Computed values

intermetallic Ba8SrPt4 (space group C2/m) by r2SCAN => elastic constant (C11) 31.4 GPa, elastic constant (C12) 12.0 GPa, elastic constant (C13) 10.9 GPa, elastic constant (C22) 35.5 GPa, elastic constant (C23) 13.9 GPa, elastic constant (C33) 30.4 GPa
Sr4LaTe5 (strontium lanthanum telluride) (space group I4/mmm) by r2SCAN+rVV10 => elastic constant (C11) 72.8 GPa, elastic constant (C12) 41.6 GPa, elastic constant (C13) 10.4 GPa, elastic constant (C33) 98.6 GPa, elastic constant (C44) 16.0 GPa, elastic constant (C66) 46.8 GPa
CaZrGe2O7 (space group C2) by r2SCAN => elastic constant (C11) 218 GPa, elastic constant (C12) 86.1 GPa, elastic constant (C13) 103 GPa, elastic constant (C22) 172 GPa, elastic constant (C23) 111 GPa, elastic constant (C33) 202 GPa
intermetallic Ba2Ag3In5 (space group P-4m2) by r2SCAN => elastic constant (C11) 63.6 GPa, elastic constant (C12) 30.8 GPa, elastic constant (C13) 41.6 GPa, elastic constant (C33) 64.1 GPa, elastic constant (C66) 13.7 GPa
Ca3B2N4 (space group Pnnm) by r2SCAN => elastic constant (C44) 68.5 GPa, elastic constant (C55) 41.3 GPa, elastic constant (C66) 32.7 GPa
W3O8 (tungsten oxide) (space group Cmmm) by r2SCAN+U => elastic constant (C44) 89.6 GPa, elastic constant (C55) 71.3 GPa, elastic constant (C66) 166 GPa
NiScAlO4 (nickel scandium aluminum oxide) (space group Imma) by r2SCAN+U => elastic constant (C44) 108 GPa, elastic constant (C55) 102 GPa, elastic constant (C66) 88.0 GPa
Sr4MnTiO8 (strontium manganese titanium oxide) (space group Cmmm) by r2SCAN+U => elastic constant (C44) 72.8 GPa, elastic constant (C55) 97.0 GPa, elastic constant (C66) 72.7 GPa
Fe3CrV4O16 (space group C2) by r2SCAN+U => elastic constant (C11) 229 GPa, elastic constant (C12) 120 GPa, elastic constant (C13) 110 GPa, elastic constant (C22) 209 GPa, elastic constant (C23) 104 GPa, elastic constant (C33) 269 GPa
US2O9 (space group P-1) by r2SCAN => elastic constant (C11) 35.4 GPa, elastic constant (C12) 19.8 GPa, elastic constant (C13) 24.6 GPa, elastic constant (C22) 91.3 GPa, elastic constant (C23) 20.4 GPa, elastic constant (C33) 47.0 GPa
intermetallic NbPd3Al2 (space group P4/mmm) by r2SCAN => elastic constant (C11) 247 GPa, elastic constant (C12) 135 GPa, elastic constant (C13) 168 GPa, elastic constant (C33) 220 GPa, elastic constant (C44) 107 GPa, elastic constant (C66) 72.7 GPa
intermetallic Hf4PtAg (space group P4/mmm) by r2SCAN => elastic constant (C11) 223 GPa, elastic constant (C12) 90.3 GPa, elastic constant (C13) 115 GPa, elastic constant (C33) 164 GPa, elastic constant (C44) 76.8 GPa, elastic constant (C66) 62.4 GPa
PdAuF5 (palladium gold fluoride) (space group P-1) by r2SCAN => elastic constant (C24) -3.3 GPa, elastic constant (C25) -1.4 GPa, elastic constant (C26) -4.0 GPa, elastic constant (C34) 4.6 GPa, elastic constant (C35) -12.6 GPa, elastic constant (C36) -6.3 GPa
intermetallic Zr4ZnGa (space group I422) by r2SCAN => elastic constant (C11) 187 GPa, elastic constant (C12) 62.8 GPa, elastic constant (C13) 85.6 GPa, elastic constant (C33) 131 GPa, elastic constant (C44) 52.3 GPa, elastic constant (C66) 67.9 GPa
Sr2ZnGeSi2 (space group P63/mmc) by r2SCAN => elastic constant (C11) 100 GPa, elastic constant (C12) 40.0 GPa, elastic constant (C13) 39.2 GPa, elastic constant (C33) 64.2 GPa, elastic constant (C44) 40.8 GPa
C22H30N4O6 (space group P-1) by r2SCAN+rVV10 => elastic constant (C11) 18.7 GPa, elastic constant (C12) 11.2 GPa, elastic constant (C13) 12.8 GPa, elastic constant (C22) 22.3 GPa, elastic constant (C23) 9.0 GPa, elastic constant (C33) 17.8 GPa